First-principles data

crystal & symmetry & theory & result \\
\hline
monoclinic C$_7$HClKNO$_4$ & P2$_1$/c & r2SCAN+rVV10 & 2p orbital population per N atom (occupied states) 3.6; band center ε_2p − E$_{VBM}$ of occupied N states -3.45 eV; 1s orbital population per H atom (occupied states) 0.3; band center ε_1s − E$_{VBM}$ of occupied H states -8.71 eV; 3p orbital population per Cl atom (occupied states) 5.0; band center ε_3p − E$_{VBM}$ of occupied Cl states -3.35 eV \\
orthorhombic Cs$_4$KH$_3$F$_2$ & Immm & r2SCAN+rVV10 & 5p orbital population per Cs atom (occupied states) 5.9; band center ε_5p − E$_{VBM}$ of occupied Cs states -8.32 eV; 3p orbital population per K atom (occupied states) 6.0; band center ε_3p − E$_{VBM}$ of occupied K states -13.40 eV; 1s orbital population per H atom (occupied states) 1.6; band center ε_1s − E$_{VBM}$ of occupied H states -0.61 eV \\
orthorhombic MgHg$_2$Se$_3$ & Imm2 & r2SCAN+rVV10 & 5d orbital population per Hg atom (occupied states) 10; band center ε_5d − E$_{VBM}$ of occupied Hg states -6.36 eV; 4p orbital population per Se atom (occupied states) 5.1; band center ε_4p − E$_{VBM}$ of occupied Se states -2.20 eV \\
tetragonal Ba$_5$InSi$_2$ & I4/mcm & DFT-r2SCAN & 5p orbital population per Ba atom (occupied states) 6.0; occupied Ba 5p band center relative to the Fermi level -14.18 eV; 5s orbital population per In atom (occupied states) 1.7; occupied In 5s band center relative to the Fermi level -4.90 eV; 5p orbital population per In atom (occupied states) 3.3; occupied In 5p band center relative to the Fermi level -0.77 eV \\
orthorhombic CaSbS$_3$ & Pnma & DFT-r2SCAN & 5s orbital population per Sb atom (occupied states) 1.7; occupied Sb 5s band center relative to the Fermi level -9.40 eV; 5p orbital population per Sb atom (occupied states) 2.4; 3p orbital population per S atom (occupied states) 4.8; occupied S 3p band center relative to the Fermi level -3.26 eV \\
hexagonal Y$_3$NiIn$_3$Si$_2$ & P$\bar{6}$2m & DFT-r2SCAN & 5p orbital population per In atom (occupied states) 2.2; occupied In 5p band center relative to the Fermi level -3.58 eV; 3p orbital population per Si atom (occupied states) 3.0; occupied Si 3p band center relative to the Fermi level -3.03 eV \\
La7Bi3N2 & I4/mmm & r2SCAN+rVV10 & 5d orbital population per La atom (occupied states) 2.0; occupied La 5d band center relative to the Fermi level -2.20 eV; 4f orbital population per La atom (occupied states) 0.2; occupied La 4f band center relative to the Fermi level -2.00 eV; 6s orbital population per Bi atom (occupied states) 1.6; occupied Bi 6s band center relative to the Fermi level -11.08 eV \\
AgGaSiO4 & I-4 & DFT-r2SCAN & 3p orbital population per Si atom (occupied states) 0.9; band center ε_3p − E$_{VBM}$ of occupied Si states -4.94 eV; 2p orbital population per O atom (occupied states) 5.1; band center ε_2p − E$_{VBM}$ of occupied O states -3.51 eV \\
BaSrGa2Al2 & P4mm & DFT-r2SCAN & 5p orbital population per Ba atom (occupied states) 5.9; occupied Ba 5p band center relative to the Fermi level -14.10 eV; 4s orbital population per Ga atom (occupied states) 1.3; occupied Ga 4s band center relative to the Fermi level -6.05 eV; 4p orbital population per Ga atom (occupied states) 2.8; occupied Ga 4p band center relative to the Fermi level -2.33 eV \\
TmPdGe & Imm2 & DFT-r2SCAN & 4p orbital population per Ge atom (occupied states) 3.1; occupied Ge 4p band center relative to the Fermi level -3.05 eV \\
monoclinic C$_{16}$H$_{13}$BrN$_2$O$_3$ & Cc & r2SCAN+rVV10 & 2p orbital population per C atom (occupied states) 2.7; band center ε_2p − E$_{VBM}$ of occupied C states -4.96 eV; 1s orbital population per H atom (occupied states) 0.6; band center ε_1s − E$_{VBM}$ of occupied H states -6.32 eV; 2p orbital population per O atom (occupied states) 4.6; band center ε_2p − E$_{VBM}$ of occupied O states -4.33 eV \\
orthorhombic BaAg$_2$SnSe$_4$ & I222 & r2SCAN+rVV10 & 4d orbital population per Ag atom (occupied states) 9.8; band center ε_4d − E$_{VBM}$ of occupied Ag states -4.37 eV; 5p orbital population per Ba atom (occupied states) 6.0; band center ε_5p − E$_{VBM}$ of occupied Ba states -13.82 eV; 5s orbital population per Sn atom (occupied states) 1.3; band center ε_5s − E$_{VBM}$ of occupied Sn states -9.23 eV \\
KCd2Cl5 & Cmcm & r2SCAN+rVV10 & 3p orbital population per K atom (occupied states) 6.0; band center ε_3p − E$_{VBM}$ of occupied K states -11.64 eV; 4d orbital population per Cd atom (occupied states) 10; band center ε_4d − E$_{VBM}$ of occupied Cd states -6.88 eV; 3p orbital population per Cl atom (occupied states) 5.7; band center ε_3p − E$_{VBM}$ of occupied Cl states -1.66 eV \\
monoclinic TiNbTe$_4$ & P2/m & r2SCAN+rVV10 & 3d orbital population per Ti atom (occupied states) 2.9; occupied Ti 3d band center relative to the Fermi level -2.29 eV; 4d orbital population per Nb atom (occupied states) 4.3; occupied Nb 4d band center relative to the Fermi level -2.72 eV; 5s orbital population per Te atom (occupied states) 1.8; occupied Te 5s band center relative to the Fermi level -11.35 eV \\
orthorhombic C$_{12}$H$_{12}$EuNaO$_{12}$ & C222$_1$ & r2SCAN+rVV10 & 2p orbital population per C atom (occupied states) 2.4; band center ε_2p − E$_{VBM}$ of occupied C states -4.89 eV; 2p orbital population per O atom (occupied states) 4.8; band center ε_2p − E$_{VBM}$ of occupied O states -3.35 eV \\
monoclinic Ca$_3$Cu$_3$(AsO$_4$)$_4$ & P2$_1$/c & r2SCAN+U & 2p orbital population per O atom (occupied states) 5.1; band center ε_2p − E$_{VBM}$ of occupied O states -2.44 eV \\